Calculated properties

| Crystal | Space group | Theory | Conventional cell volume (Z = 2) [Å³] | Volume per atom [Å³] |
|---|---|---|---|---|
| SnGeSi4 | Imm2 | r2SCAN meta-GGA | 272.4 | 22.70 |